First-principles data

[r2SCAN meta-GGA] Sn2Mg (space group #141): ρ_calc = 5.72 g/cm^3
[r2SCAN meta-GGA] Ga3Zn5Ba2 (space group #115) (remark: metallic, and in good metals electrons carry most of the heat): bulk/shear modulus ratio = 2.04, compressional wave velocity = 3.71 km s⁻¹, transverse sound velocity = 2.02 km s⁻¹, average sound velocity = 2.25 km s⁻¹, θ_D = 240 K, minimum phonon thermal conductivity = 0.55 W/m·K